DFT results

| Compound | Symmetry | Case | Functional | Result | experiment |
|---|---|---|---|---|---|
| BeHg2Te3(110) surface | Cmc21, orthorhombic | Te termination above Hg, from the bulk band edges | HSE06 | surface ionization energy 5.20 eV | - |
| Mg2Al2Se5 | P-3m1 | (0001) surface | r²SCAN+rVV10 | surface ionization energy 5.18 eV | - |
| CrAsTe | Pca21 | (100) surface, 6.3 Å film | HSE06 | surface ionization energy 5.50 eV | - |
| InLa3O6(100) surface | Cmc21, orthorhombic | a half layer of O termination above La, a half layer of O and LaInO2, from the bulk band edges | HSE06 | surface ionization energy 6.36 eV | - |
| SrZnAsF | P4/nmm | (100) surface, ending in SrZnAsF over SrZnAsF, from the bulk band edges | r²SCAN | surface ionization energy 3.71 eV | - |
| AcBr2I | Cmcm | (010) surface, 12.2 Å film | HISS | surface ionization energy 7.58 eV | - |
| VTa2F12(011) surface | P-1, triclinic | F termination above F and F, from the bulk band edges | HSE06 | surface ionization energy 6.85 eV | - |
| Gd2SiO5 | C2/c | (20-1) surface | r²SCAN | surface ionization energy 6.34 eV | - |
| FeAsSe(100) surface | P21/c, monoclinic | slab thickness = 10.7 Å | PBEsol | surface ionization energy 4.91 eV | - |
| 10H-silicon carbide(11-20) surface | P3m1, trigonal | SiC termination above SiC, from the bulk band edges | r²SCAN | surface ionization energy 6.10 eV | SiC (phase not stated): surface ionisation energy 6.46 eV (p-type; sum of electron affinity and band gap) |
| Zn2Cd3S5 | - | (100) surface slab, ≈8-Å-thick layer, film plane {110} in the underlying cubic frame | LDA | ionization energy 6.19 eV | - |
| AlGaZnO4(001) surface | Imma, orthorhombic | a half layer of Zn termination above 2 O, from the bulk band edges | r²SCAN | surface ionization energy 6.62 eV | - |
| copper(II) triflate(111) surface | P-1, triclinic | CS termination above OF, from the bulk band edges | HSE06 | surface ionization energy 8.41 eV | - |
| TiGdNaO4(100) surface | Pbcm, orthorhombic | - | r²SCAN | surface ionization energy 5.08 eV | - |
| Ba4MnSn3O12 | Im-3m | (211) surface, ending in half a plane of O over Ba2Sn2O2, from the bulk band edges | HSE06 | surface ionization energy 7.04 eV | - |
| double perovskite La2LiSbO6(011) surface | - | a half layer of Li termination above O, from the bulk band edges | r²SCAN | surface ionization energy 5.45 eV | - |